* TcCs2F6 in P-3m1: DFT-r2SCAN net magnetic moment μ 0.00 μB/atom
* Mo4AlSiN2 in P-6m2: DFT-PBEsol heat of formation -0.28 eV atom⁻¹
* CuMg5Cl12 in C2/m: r2SCAN+rVV10 hole mass mh along the layers 18 m0, hole DOS mass mdh 11 m0, valence band effective density of states Nv at 300 K 9.7e+20 cm⁻³, separation of the two highest valence bands in the VBM spin channel 0.92 eV, energy distance to the opposite-spin VBM 0.38 eV
* GaMnRbF6 in P312: r2SCAN+U mean atoms-in-molecules (AIM) charge on Rb 0.94 e, mean atoms-in-molecules (AIM) charge on Mn 1.65 e, mean atoms-in-molecules (AIM) charge on Ga 2.19 e, mean atoms-in-molecules (AIM) charge on F -0.80 e